DFT results

## Li9 N1 S3 [Pm3̄m, #221]
the Bethe-Salpeter equation (on r2SCAN's bands) results
total oscillator strength of the first bright exciton: 0.52 per nm³
height of the lowest singlet exciton above the lowest triplet: 58.7 meV
best-polarised oscillator strength of the first bright exciton: 0.5 per nm³
binding energy of the lowest singlet exciton by the Bethe-Salpeter equation: 0.325 eV
separation of the first bright exciton from the lowest singlet: 14 meV
separation of the lowest singlet from the first that isn't dark: 14 meV

## bromine trifluoride [Cmc2₁, #36]
the Bethe-Salpeter equation (on r2SCAN's bands) results
total oscillator strength of the first bright exciton: 0.20 per nm³
height of the lowest singlet exciton above the lowest triplet: 920.0 meV
binding energy of the lowest singlet exciton by the Bethe-Salpeter equation: 2.563 eV
height of the first bright exciton above the lowest singlet: 1880 meV

## O3-NaRhO₂
the Bethe-Salpeter equation (on r2SCAN's bands) results
total oscillator strength of the first bright exciton: 0.12 per nm³
height of the lowest singlet exciton above the lowest triplet: 409.0 meV
best-polarised oscillator strength of the first bright exciton: 0.4 per nm³
binding energy of the lowest singlet exciton by the Bethe-Salpeter equation: 0.931 eV
height of the first bright exciton above the lowest singlet: 552 meV

## Li4CaN3H3 [Imm2]
the Bethe-Salpeter equation (on r2SCAN's bands) results
total oscillator strength of the first bright exciton: 1.17 per nm³
height of the lowest singlet exciton above the lowest triplet: 204.7 meV
best-polarised oscillator strength of the first bright exciton: 3.5 per nm³
binding energy of the lowest singlet exciton by the Bethe-Salpeter equation: 0.651 eV
separation of the first bright exciton from the lowest singlet: 0.000 meV

## cesium zirconium iodide [Fm3̄m, #225]
the Bethe-Salpeter equation (on r2SCAN's bands) results
total oscillator strength of the first bright exciton: 1.68 per nm³
height of the lowest singlet exciton above the lowest triplet: 133.5 meV
binding energy of the lowest singlet exciton by the Bethe-Salpeter equation: 0.865 eV
height of the first bright exciton above the lowest singlet: 323 meV

## Li(NH3)I [Cmc21]
the Bethe-Salpeter equation (on r2SCAN's bands) results
total oscillator strength of the first bright exciton: 2.03 per nm³
height of the lowest singlet exciton above the lowest triplet: 94.2 meV
binding energy of the lowest singlet exciton by the Bethe-Salpeter equation: 0.678 eV
height of the first bright exciton above the lowest singlet: 0.000 meV

## monoclinic HfO2 [P21/c]
the Bethe-Salpeter equation (on r2SCAN's bands) results
total oscillator strength of the first bright exciton: 1.09 per nm³
height of the lowest singlet exciton above the lowest triplet: 46.0 meV
best-polarised oscillator strength of the first bright exciton: 3.3 per nm³
binding energy of the lowest singlet exciton by the Bethe-Salpeter equation: 0.591 eV
height of the first bright exciton above the lowest singlet: 0.000 meV
separation of the lowest singlet from the first that isn't dark: 0.000 meV

## F1 Lu1 O3 Se1 [P2₁/c, #14]
the Bethe-Salpeter equation (on r2SCAN's bands) results
total oscillator strength of the first bright exciton: 1.59 per nm³
height of the lowest singlet exciton above the lowest triplet: 923.4 meV
best-polarised oscillator strength of the first bright exciton: 4.8 per nm³
binding energy of the lowest singlet exciton by the Bethe-Salpeter equation: 1.162 eV
height of the first bright exciton above the lowest singlet: 0.000 meV
separation of the lowest singlet from the first that isn't dark: 0.000 meV

## Br2 Cl2 Th1 [C2/m, #12]
the Bethe-Salpeter equation (on r2SCAN's bands) results
total oscillator strength of the first bright exciton: 0.15 per nm³
best-polarised oscillator strength of the first bright exciton: 0.5 per nm³
binding energy of the lowest singlet exciton by the Bethe-Salpeter equation: 1.674 eV
height of the first bright exciton above the lowest singlet: 92 meV

## K1 O5 Sr2 Ta1 [Immm, #71]
the Bethe-Salpeter equation (on r2SCAN's bands) results
total oscillator strength of the first bright exciton: 0.35 per nm³
height of the lowest singlet exciton above the lowest triplet: 69.3 meV
best-polarised oscillator strength of the first bright exciton: 1.1 per nm³
binding energy of the lowest singlet exciton by the Bethe-Salpeter equation: 1.195 eV
height of the first bright exciton above the lowest singlet: 455 meV
separation of the lowest singlet from the first that isn't dark: 455 meV

## sodium orthotitanate [Cmcm, #63]
the Bethe-Salpeter equation (on r2SCAN's bands) results
total oscillator strength of the first bright exciton: 0.29 per nm³
height of the lowest singlet exciton above the lowest triplet: 184.8 meV
best-polarised oscillator strength of the first bright exciton: 0.9 per nm³
binding energy of the lowest singlet exciton by the Bethe-Salpeter equation: 1.466 eV
height of the first bright exciton above the lowest singlet: 402 meV
separation of the lowest singlet from the first that isn't dark: 188 meV